tetragonal Mg2Cu2In (space group P4/mbm)
functional: r²SCAN
remark: metallic, and in good metals electrons carry most of the heat
bulk-to-shear modulus ratio: 1.89
P-wave velocity VP: 4.65 km s⁻¹
S-wave velocity VS: 2.59 km s⁻¹
average acoustic velocity: 2.88 km s⁻¹
TD: 333 K
κ_min: 0.82 W/mK

triclinic C8H5N4NaO4 (space group P-1)
functional: r²SCAN+rVV10
single-crystal elastic constant C24: 6.5 GPa
single-crystal elastic constant C25: -7.6 GPa
single-crystal elastic constant C26: 3.5 GPa
single-crystal elastic constant C34: 4.4 GPa
single-crystal elastic constant C35: -9.8 GPa
single-crystal elastic constant C36: 1.5 GPa

hexagonal Zr10Al9C16 (space group P63/mmc)
functional: r²SCAN
ΔHf: -0.71 eV/atom

triclinic Mg2Cd2SeS3 (space group P1)
functional: r²SCAN
D_calc: 3.889 g/cm3
mean NN distance: 2.495 Å
lattice parameter a: 3.934 Å
lattice parameter b: 6.589 Å
c: 7.464 Å
average distance from Se to its 4 nearest neighbors: 2.587 Å

trigonal Pd2Cd3 (space group P-3m1)
functional: HISS
calculated bandgap: 0.00 eV

orthorhombic AgZn2GaO4 (space group Aem2)
functional: r²SCAN
D_calc: 6.090 g/cm3
mean NN distance: 1.936 Å
lattice parameter a: 6.587 Å
lattice parameter b: 6.486 Å
c: 9.505 Å

cubic Cs3BiSe3 (space group P213)
functional: r²SCAN and r²SCAN+rVV10
static k value: 7.7

rhombohedral Gd2Fe17
functional: r²SCAN
μ0M: 1.28 T
P(EF): -48 %
experiment: saturation magnetisation = 1.02 T (Th2Zn17 type, 4.2 K)